First-principles data

r2SCAN+SOC run on Pt6Al5In3Si (No. 146) finished: DOS within ~0.4 eV of E_F = 0.182 states/eV per atom, ΔH_mix relative to Pt6In8Si (R-3) and Pt6Al8Si (R-3) = 59.59 meV per atom
r2SCAN+rVV10 run on Ba2Pa(SH)S4 (No. 36) finished: calculated E_g^dir = 1.88 eV, calculated SOC-corrected band gap = 1.50 eV
evGW0@r2SCAN run on Al2PAs (Pmn21), -1.2% uniaxial strain along [010] finished: calculated energy gap = 2.47 eV
DFT-r2SCAN run on K2BiUO6 (P4/m) finished: average electron effective mass = 3.00 mₑ
DFT-r2SCAN run on LaMg2Zn2 (No. 139) (remark: elastically unstable) finished: stiffness coefficient c11 = 32.8 GPa, stiffness coefficient c12 = 79.2 GPa, stiffness coefficient c13 = 45.5 GPa, stiffness coefficient c33 = 71.9 GPa, stiffness coefficient c44 = 36.8 GPa, stiffness coefficient c66 = 29.2 GPa
DFT-r2SCAN run on Ba2Ag2SeSF2 (P4mm) finished: principal EFG component V_zz at the Ag site = 1.01 ×10²¹ V/m², asymmetry parameter η of the Ag EFG tensor = 0.22, principal EFG component V_zz at the Se site = 7.68 ×10²¹ V/m², asymmetry parameter η of the Se EFG tensor = 0.00, principal EFG component V_zz at the S site = 1.59 ×10²¹ V/m², asymmetry parameter η of the S EFG tensor = 0.00
r2SCAN with spin–orbit coupling run on MnSb3 (No. 62) finished: magnetocrystalline anisotropy constant = 0.99 MJ/m³, magnetocrystalline anisotropy energy = 0.68 meV per magnetic atom, anisotropy field B_a = 6.4 T, magnetic hardness parameter κ = 2.87, theoretical (BH)_max = 30 kJ/m³, spin-only saturation magnetization μ₀M_s = 0.39 T
DFT-HSE06 run on CuCo4GaS8 (F-43m), (110) surface, ending in 2 S over 2 Co, from the bulk band edges finished: surface ionization potential = 6.51 eV
DFT-r2SCAN run on VCuGe2 (P4/nmm) finished: electronic density of states at the Fermi level N(E_F) = 0.30 per eV per atom
DFT-r2SCAN run on Sc3AgN (No. 74) finished: free-carrier plasma frequency = 2.49 eV, square root of the mean-square Fermi velocity = 2.15 ×10⁵ m/s, ρ_0 × λ = 20.3 ×10⁻¹⁶ Ω m², min. plasma freq. = 2.27 eV, maximum Drude plasma frequency = 2.77 eV, ρλ along the most favorable axis = 15.0 ×10⁻¹⁶ Ω m²
r2SCAN+rVV10 run on Cs4BeSb2 (R-3m) finished: E_f = -0.52 eV/atom
DFT-r2SCAN run on PdCu5Zn6 (No. 65) finished: optical dielectric constant (real part, 633 nm) = -16, imaginary part of the relative permittivity at 633 nm = 2.2
r2SCAN+D3(BJ) run on Na2PtI6 (No. 148) finished: E_f = -1.00 eV/atom
r2SCAN+rVV10 run on RbBaCrS4 (P21/m) finished: mean Rb Bader volume = 27.7 Å^3, mean Ba Bader volume = 25.9 Å^3, mean Cr Bader volume = 9.9 Å^3, mean S Bader volume = 31.9 Å^3
DFT-r2SCAN run on Cu3Al (No. 59), isolated Bi impurity (remark: it replaces Al; with a chemical potential of -0.69 eV for the replaced atom) finished: dissolution energy from the elemental solute = 1.85 eV
DFT-r2SCAN run on NaLa(NH2)4 (No. 9) finished: energy above the ground-state hull = 0.0 meV per atom, cohesive energy = 3.63 eV/atom, calculated density = 2.55 g/cm3
HSE06 with spin–orbit coupling run on LiCl·H2O (No. 63), mobile holes (h⁺) finished: thermoelectric power (TEP) at 300 K with doping of 1e+18 per cubic centimetre = 743 uV/K, thermoelectric power (TEP) at 300 K with doping of 1e+19 per cubic centimetre = 545 uV/K, thermoelectric power (TEP) at 300 K with doping of 1e+20 per cubic centimetre = 348 uV/K, thermoelectric power (TEP) at 300 K with doping of 1e+21 per cubic centimetre = 166 uV/K
DFT-r2SCAN run on Ba2MgAg6Al (No. 166) finished: Ba 5d partial density of states at the Fermi level per eV per Ba atom = 0.92, Ag 4d partial density of states at the Fermi level per eV per Ag atom = 0.040, Al 3p partial density of states at the Fermi level per eV per Al atom = 0.51
r2SCAN+U run on SrFeRuO6 (No. 149), absolute temperature 600 K finished: κ_lat = 3.6 W/(m K), phonon thermal conductivity of the isotopically pure crystal = 3.6 W/(m K), lattice thermal conductivity of a polycrystal with 100 nm grains = 3.0 W/(m K), lattice thermal diffusivity = 1.2 mm²/s, volumetric heat capacity at constant volume = 2.92 MJ/(m³ K), heat-capacity-weighted anharmonic phonon linewidth as a percentage of frequency = 2.9
rev-vdW-DF2 run on BaMg(O2)2 (No. 123) finished: volume per atom = 14.2 Å³/atom
DFT-r2SCAN run on TaPt14Cu (No. 123) finished: mean net atomic charge of Ta from Bader analysis = 1.89 e, mean net atomic charge of Pt from Bader analysis = -0.17 e, mean net atomic charge of Cu from Bader analysis = 0.51 e
r2SCAN+U shifted to the HSE06 gap run on Ba3VO5 (P4/ncc) finished: calculated absorption onset energy minus bandgap = 0.98 eV, energy at which direct absorption first reaches 10 per micrometre = 5.78 eV, α at 589 nm (direct transitions only) = 0.00 per μm, theoretical maximum power conversion efficiency of a 0.5 μm thick solar cell from direct absorption = 2.3 %
DFT-r2SCAN run on TbBS3 (No. 33), absolute temperature 600 K finished: 3rd-order/2nd-order force ratio in percent for thermal displacements with classical statistics = 23, percent of heat-carrying phonon scattering due to four-phonon processes = 9, percentage of κ_lat carried by phonon coherences = 21
MACE-MPA-0+D3(BJ) (machine-learned potential) run on ordered Hf0.5Ti0.5NiSi (No. 160) finished: volume per atom = 14.8 Å³/atom